{"formula": "BiCuF2S", "sg": "Cmcm", "case": "(001) face, outermost layer a half-occupied layer of Cu, subsurface F", "xc": "DFT-r2SCAN", "outer atoms move out from slab middle (Cu) [Å]": -1.15}
{"formula": "BaCeCl6", "sg": "C2/m", "xc": "DFT-HSE06", "calculated band gap [eV]": 2.98}
{"formula": "MgLuY intermetallic", "sg": "I4mm", "case": "constrained to the MgLaY lattice", "xc": "DFT-PBEsol", "mean Fermi velocity [10⁵ m/s]": 1.994, "Drude plasma energy (mean over directions) [eV]": 2.765, "Drude plasma energy (in the basal plane) [eV]": 2.904, "Drude plasma energy (along c) [eV]": 2.464, "resistivity times mean free path, ρλ (mean over directions) [10⁻¹⁶ Ω m²]": 14.44, "resistivity times mean free path, ρλ (in the basal plane) [10⁻¹⁶ Ω m²]": 13.24}
{"formula": "LiHfRhSn intermetallic", "sg": "F-43m", "xc": "DFT-PBEsol", "remark": "without LO-TO splitting", "highest zone-center phonon frequency [cm⁻¹]": 397}